crystal  space group  case  functional  result
Fr$_{2}$NiBr$_{5}$  No. 107  -  r2SCAN+U+rVV10  effective density of states at the valence band edge at room temperature 1.4e+20 per cm³; VB1–VB2 splitting in the spin channel of the VBM 0.00 eV; E$_{VBM}$ − E$_{VBM}$(opposite spin) 0.04 eV
ScMgPd$_{4}$In$_{2}$  No. 166  -  DFT-r2SCAN  free-carrier plasma energy without interband screening 5.35 eV; smallest principal Drude plasma energy ħω_p 4.57 eV; energy of the lowest-lying plasmon 11.96 eV; localized surface plasmon resonance quality factor −ε$_{1}$/ε$_{2}$ at 633 nm 0.26; solar absorptance at zero transmittance 36 %; visible light transmittance of a 10 nm film 36 %
Mo2SSe2Te  Pm  -  HSE06+D3  unit-cell edge length a 5.673 Å; b-axis length 3.284 Å; c 6.884 Å; density 6.811 g/cm^3; mean distance to the closest neighbouring atom 2.478 Å; angle between the a and c axes of the conventional cell 104.4 °
CaAg$_{3}$  No. 63  -  DFT-r2SCAN  magnetic moment 0.00 μB per atom
InAl2P2As  I-4m2  -  MS2  theoretical smallest valence-to-conduction band gap at the same k-point 2.151 eV
Li$_{3}$Ga(BO$_{3}$)$_{2}$(011) surface  No. 2  top layer Li, then LiO$_{2}$  DFT-r2SCAN  outward shift δz of outer Li atoms with respect to mid-slab -0.13 Å
Li$_{3}$PO$_{4}$(010) (lithiophosphate type)–Pt(111) interface  -  -  r2SCAN+rVV10 with HSE06 band edges  Schottky barrier to the conduction band 5.05 eV
Sc2CrF8  C2/m  -  r2SCAN+U shifted to the HSE06 gap  589 nm refractive index for polarization 26° off the c-axis 1.53; refractive index at 589 nm for light polarized along b 1.54; principal refractive index at 589 nm (13° from a) 1.58
C$_{14}$H$_{22}$CoN$_{4}$O$_{10}$  No. 2  -  r2SCAN+rVV10  θ$_{CW}$ -1.3 K
ZnSnSbP  Cc  temperature: 300, mass of: Sn, mass: 28.1  Boltzmann equation in r2SCAN, with Sn's mass set to 28.1  wave-like tunneling fraction of the lattice thermal conductivity at room temperature from the Boltzmann transport equation in r2SCAN with the mass of one element altered 0.57 %; relative weight of four-phonon processes in the scattering of heat-conducting phonons at room temperature after changing the mass of one atomic species (r2SCAN Boltzmann transport) 8.7 %; mean free path Λ$_{50}$ at which the normalized cumulative κ$_{lat}$ reaches 0.5 (r²SCAN BTE, one element's mass modified, T = 300 K) 289.2 nm; a-axis lattice thermal conductivity κ$_{lat}$ at room temperature with mass substitution on one element (r2SCAN, phonon BTE) 12.78 W m⁻¹ K⁻¹; κ$_{l}$,b (300 K, BTE, r2SCAN, mass substitution on one element) 11.43 W m⁻¹ K⁻¹; κ$_{ph}$ ∥ c (300 K, phonon BTE, DFT-r2SCAN, modified mass for one element) 12.97 W m⁻¹ K⁻¹
Cd5TeSe4  P3m1  at 300 K  r2SCAN+rVV10  phonon thermal conductivity (κ$_{ph}$) 3.1 W m⁻¹ K⁻¹; monoisotopic lattice thermal conductivity 3.1 W m⁻¹ K⁻¹; phonon thermal conductivity for a grain size of 100 nm 1.9 W m⁻¹ K⁻¹; lattice heat diffusivity 2.3 mm²/s; volumetric specific heat at constant volume 1.35 MJ/(m³ K); heat-capacity-weighted relative anharmonic linewidth (% of phonon frequency) 3.1
Hf$_{2}$Rh$_{3}$In  No. 123  -  DFT-r2SCAN  magnitude of the In quadrupole coupling constant 85.9 MHz; highest-frequency In NQR line 14.3 MHz
SrAu$_{2}$Ga$_{5}$  No. 71  -  DFT-r2SCAN  hyperbolic bandwidth 0.00 eV; average imaginary part of the interband relative permittivity (800–2500 nm) 50
Sn$_{3}$Sb$_{4}$  No. 215  119Sn Mössbauer spectrum  r2SCAN+rVV10  isomeric shift of Sn referred to CaSnO$_{3}$ or SnO$_{2}$ 2.03 mm/s; Sn Mössbauer ΔE$_{Q}$ -0.10 mm/s; tin electric field gradient (V$_{zz}$) 1.24 ×10²¹ V/m²; EFG asymmetry (Sn) 0.00
elpasolite Rb$_{2}$NaScF$_{6}$  -  -  diffusion Monte Carlo on cohesion (with LDA's fixed nodes)  DMC cohesive energy 4.793 eV atom⁻¹
Ca$_{2}$MgAl$_{2}$Si$_{3}$O$_{12}$  No. 1  -  DFT-r2SCAN  slope of E$_{g}$ versus pressure 57.2 meV/GPa; theoretical volume deformation potential of the band gap a$_{V}$ -7.52 eV; theoretical change in the smallest direct energy gap per unit volumetric strain -7.67 eV; bulk modulus 131 GPa